{"compound": "SnRb2Se2S", "space_group": "P-1", "method": "r2SCAN+rVV10", "cell volume [Å³]": 415.2, "number of formula units Z": 2}
{"compound": "HfZrVNb2N5", "space_group": "Imm2", "method": "PBE", "unit cell volume (Z = 2) [Å³]": 218.6}
{"compound": "Pb2Sn3S2Se3", "space_group": "Imm2", "method": "r²SCAN", "unit cell volume [Å³]": 549.2, "number of atoms in the cell": 20}
{"compound": "InTlCsCl3", "space_group": "C2/m", "method": "r2SCAN+rVV10", "unit cell volume [Å³]": 803.5, "number of atoms in the cell": 24}
{"compound": "CSn4", "space_group": "I41/amd", "method": "PET-OMAD-S (machine-learned potential)", "unit-cell volume (20 atoms) [Å³]": 520.6}
{"compound": "Co4CaSrAs4", "space_group": "C2/m", "method": "PBE", "volume of the conventional unit cell (20 atoms) [Å³]": 355.2}
{"compound": "stannite-type SnCdCu2Te4", "method": "PBEsol", "cell volume V [Å³]": 472.1, "number of atoms in the cell": 16}
{"compound": "orthorhombic CaTiO3", "space_group": "Pnma", "method": "HSE06", "volume of the conventional unit cell [Å³]": 221.4, "number of atoms in the cell": 20, "volume per atom [Å³]": 11.07}